KNiF$_{5}$ (P2$_{1}$2$_{1}$2$_{1}$) | r2SCAN, harmonic | ratio of the lowest phonon gap's upper edge to its lower (1 if there is no gap) by r2SCAN 1.17 | zero-point energy by r2SCAN 57.3 meV per atom | vibrational entropy at 298 K by r2SCAN 170.8 J/(mol K)
L12 ScPt$_{3}$ (Pm$\bar{3}$m) | r2SCAN, harmonic | ratio of the lowest phonon gap's upper edge to its lower (1 if there is no gap) by r2SCAN 1.18 | zero-point energy by r2SCAN 27.3 meV per atom | vibrational entropy at 298 K by r2SCAN 144.8 J/(mol K)
orthorhombic Sc$_{2}$Mo$_{3}$O$_{12}$ | r2SCAN, harmonic | ratio of the lowest phonon gap's upper edge to its lower (1 if there is no gap) by r2SCAN 1.05 | zero-point energy by r2SCAN 71.5 meV per atom | vibrational entropy at 298 K by r2SCAN 377 J/(mol K)
RuSi$_{2}$ (Cmce) | r2SCAN, harmonic | ratio of the lowest phonon gap's upper edge to its lower (1 if there is no gap) by r2SCAN 1 | zero-point energy by r2SCAN 56.1 meV per atom | vibrational entropy at 298 K by r2SCAN 58.5 J/(mol K)
GdPd2In (Fm-3m) | r2SCAN, harmonic | ratio of the lowest phonon gap's upper edge to its lower (1 if there is no gap) by r2SCAN 1 | zero-point energy by r2SCAN 17.0 meV per atom | vibrational entropy at 298 K by r2SCAN 190.8 J/(mol K)
Rb$_{3}$Se$_{2}$S (P$\bar{6}$2m) | r2SCAN, harmonic | ratio of the lowest phonon gap's upper edge to its lower (1 if there is no gap) by r2SCAN 1.65 | zero-point energy by r2SCAN 18.7 meV per atom | vibrational entropy at 298 K by r2SCAN 289.2 J/(mol K)
ZrMo$_{2}$O$_{8}$ (C2/m) | r2SCAN+rVV10, harmonic | ratio of the lowest phonon gap's upper edge to its lower (1 if there is no gap) by r2SCAN 1.63 | zero-point energy by r2SCAN 71.6 meV per atom | vibrational entropy at 298 K by r2SCAN 234 J/(mol K) [measured: ZrMo2O8 (cubic, Pa-3): standard entropy = 254.3 J/(mol K) (298.15 K, small chemical and phase impurities present)]
Li$_{10}$Lu$_{10}$O$_{19}$ (C2) | r2SCAN, harmonic | ratio of the lowest phonon gap's upper edge to its lower (1 if there is no gap) by r2SCAN 1 | zero-point energy by r2SCAN 55.0 meV per atom | vibrational entropy at 298 K by r2SCAN 901 J/(mol K)
GeTeSe (I212121) | r2SCAN+rVV10, harmonic | ratio of the lowest phonon gap's upper edge to its lower (1 if there is no gap) by r2SCAN 1.29 | zero-point energy by r2SCAN 25.9 meV per atom | vibrational entropy at 298 K by r2SCAN 124.5 J/(mol K)
Y$_{3}$Cu$_{4}$Ge$_{4}$ (Immm), element: Y | r2SCAN, harmonic | ratio of the lowest phonon gap's upper edge to its lower (1 if there is no gap) by r2SCAN 1 | zero-point energy by r2SCAN 28.4 meV per atom | vibrational entropy at 298 K by r2SCAN 382 J/(mol K) | mean frequency of Y's vibrations by r2SCAN 151 cm⁻¹ | mean force constant of Y by r2SCAN 129 N/m | root-mean-square displacement of Y along one axis at 0 K by r2SCAN 0.0374 Å
ThZrBi (I4/mmm) | r2SCAN+rVV10, harmonic | ratio of the lowest phonon gap's upper edge to its lower (1 if there is no gap) by r2SCAN 1 | zero-point energy by r2SCAN 20.6 meV per atom | vibrational entropy at 298 K by r2SCAN 129.3 J/(mol K)
Ga$_{2}$MoO$_{6}$ (P4$_{2}$/mnm) | r2SCAN, harmonic | ratio of the lowest phonon gap's upper edge to its lower (1 if there is no gap) by r2SCAN 1.01 | zero-point energy by r2SCAN 70.8 meV per atom | vibrational entropy at 298 K by r2SCAN 159.3 J/(mol K)
Sc$_{4}$AsTe$_{3}$ (P6$_{3}$/mmc) | r2SCAN+rVV10, harmonic | ratio of the lowest phonon gap's upper edge to its lower (1 if there is no gap) by r2SCAN 1.12 | zero-point energy by r2SCAN 29.6 meV per atom | vibrational entropy at 298 K by r2SCAN 274.4 J/(mol K)
Ba$_{2}$HfO$_{4}$ (I4/mmm) | r2SCAN, harmonic | ratio of the lowest phonon gap's upper edge to its lower (1 if there is no gap) by r2SCAN 1 | zero-point energy by r2SCAN 46.9 meV per atom | vibrational entropy at 298 K by r2SCAN 196.7 J/(mol K)
Ca$_{2}$Al$_{5}$F$_{19}$ (C2/m) | r2SCAN, harmonic | ratio of the lowest phonon gap's upper edge to its lower (1 if there is no gap) by r2SCAN 1 | zero-point energy by r2SCAN 66.0 meV per atom | vibrational entropy at 298 K by r2SCAN 486 J/(mol K)
PmAlO3 (Pnma) | r2SCAN, harmonic | ratio of the lowest phonon gap's upper edge to its lower (1 if there is no gap) by r2SCAN 1.04 | zero-point energy by r2SCAN 72.6 meV per atom | vibrational entropy at 298 K by r2SCAN 86.0 J/(mol K)